When CuMnFeO4 in P4122, No. 91 is calculated with r²SCAN+U, the energy above hull is 37 meV/atom and the density is 5.40 g/cm³. When Cs2LiNp3S8 in P1, No. 1 is calculated with r²SCAN+rVV10, the energy above hull is 75 meV/atom, the cohesive energy is 4.70 eV/atom, the density is 4.62 g/cm³ and the formation energy with spin-orbit coupling is -1.663 eV/atom. When C10H5F5Fe in P21/m, No. 11 is calculated with r²SCAN+rVV10, the energy above hull is 483 meV/atom, the cohesive energy is 5.06 eV/atom and the density is 2.13 g/cm³. When CaAgFeF6 in P42nm, No. 102 is calculated with r²SCAN+U, the energy above hull is 40 meV/atom and the density is 3.99 g/cm³. When BaSrO2 in P4/mmm, No. 123 is calculated with r2SCAN, the energy above hull is 52 meV/atom, the cohesive energy is 5.19 eV/atom and the density is 5.51 g/cm³. When TlCdVCl6 in C2/c is calculated with r²SCAN+U+rVV10, the energy above hull is 36 meV/atom, the density is 3.85 g/cm³ and the formation energy with spin-orbit coupling is -1.337 eV/atom. We ran r²SCAN+rVV10 on C8H8FNO2 in P21/c, No. 14 and found that its energy above hull is 217 meV/atom, its cohesive energy is 4.98 eV/atom and its density is 1.55 g/cm³. We ran r²SCAN+U on CrCl2 in P21/c, No. 14 and found that its energy above hull is 0.0 meV/atom and its density is 2.90 g/cm³. In the lab, CrCl2 (Pnnm) shows a density of 2.878 g/cm³ (298 K). We ran r²SCAN+rVV10 on Rb2CuTaSe4 in Fddd and found that its energy above hull is 0.0 meV/atom, its cohesive energy is 4.23 eV/atom, its density is 5.02 g/cm³ and its formation energy with spin-orbit coupling is -1.115 eV/atom. When SmF3 in Pnma, No. 62 is calculated with r2SCAN (remark: 4f levels left out), the energy above hull is 0.0 meV/atom and the density is 6.74 g/cm³. As measured, it has a density of 6.64 g/cm³ (YF3 type, phase obtained by shock compression). When Cs2LiRhH6 in P-3m1 is calculated with r2SCAN, the energy above hull is 0.0 meV/atom, the cohesive energy is 2.72 eV/atom and the density is 3.79 g/cm³. When KNa5I6 in C2/m, No. 12 is calculated with r²SCAN+rVV10, the energy above hull is 9 meV/atom, the cohesive energy is 2.78 eV/atom, the density is 3.68 g/cm³ and the formation energy with spin-orbit coupling is -1.485 eV/atom. When CsBa2PuO5 in Immm, No. 71 is calculated with r2SCAN, the energy above hull is 0.0 meV/atom, the cohesive energy is 5.32 eV/atom, the density is 6.75 g/cm³ and the formation energy with spin-orbit coupling is -2.884 eV/atom. When K2InI3 in Immm, No. 71 is calculated with r²SCAN+rVV10, the energy above hull is 26 meV/atom, the cohesive energy is 2.75 eV/atom, the density is 3.74 g/cm³ and the formation energy with spin-orbit coupling is -1.262 eV/atom. We ran r²SCAN+rVV10 on Rb2PbInCl5 in Cmc21, No. 36 and found that its energy above hull is 64 meV/atom, its cohesive energy is 3.25 eV/atom, its density is 3.90 g/cm³ and its formation energy with spin-orbit coupling is -1.666 eV/atom. We ran r²SCAN+U on LaPuO5 in C2/c and found that its energy above hull is 98 meV/atom and its density is 6.53 g/cm³.